r2SCAN+rVV10 gives chalcopyrite CuFeS2 a conduction-band effective mass of 1.57 m₀.